DFT results

Zr2As (I4/mmm), under 16 GPa pressure | SevenNet-l3i5 (machine-learned potential) | lowest Γ-point phonon frequency excluding acoustic modes (imaginary reported as negative) 104.3 cm⁻¹
Sr2Cu (Fm-3m) | PBEsol | lowest Γ-point phonon frequency excluding acoustic modes (imaginary reported as negative) 106.0 cm⁻¹
ScRuNiIn (F-43m) | PBEsol | lowest Γ-point phonon frequency excluding acoustic modes (imaginary reported as negative) 166.6 cm⁻¹
InAl4Sb5 (Cm) | PET-OMat-S+D3(BJ) (machine-learned potential) | lowest Γ-point phonon frequency excluding acoustic modes (imaginary reported as negative) 40.83 cm⁻¹
Sc2AlGaW2O12 (P-3) | r²SCAN | lowest Γ-point phonon frequency excluding acoustic modes (imaginary reported as negative) 57.76 cm⁻¹ | ε_∞ (isotropic average) 5.035 | long-wavelength index of refraction (isotropic average) 2.244 | linear birefringence (e-ray index minus o-ray index) -0.210
GaAlNP (P3m1), under 1.5 GPa pressure | r²SCAN | lowest Γ-point phonon frequency excluding acoustic modes (imaginary reported as negative) 118.1 cm⁻¹
Mg3ZnSi2O8 (Cm), uniaxially strained by +3% along [001] | PBEsol | lowest Γ-point phonon frequency excluding acoustic modes (imaginary reported as negative) 73.55 cm⁻¹
NaRa2O6Br (Fm-3m) | r²SCAN | lowest Γ-point phonon frequency excluding acoustic modes (imaginary reported as negative) 93.93 cm⁻¹
CoAgTe4 (P2/m), under 1.5 GPa pressure | HSE06 | lowest Γ-point phonon frequency excluding acoustic modes (imaginary reported as negative) 63.03 cm⁻¹
CdSnSe (P3m1) | LDA | lowest Γ-point phonon frequency excluding acoustic modes (imaginary reported as negative) 76.25 cm⁻¹
V2MoCu (Fm-3m) | PET-OMat-S (machine-learned potential) | lowest Γ-point phonon frequency excluding acoustic modes (imaginary reported as negative) 179.9 cm⁻¹
RuRhInSn (F-43m) | SOGGA11 | lowest Γ-point phonon frequency excluding acoustic modes (imaginary reported as negative) 126.6 cm⁻¹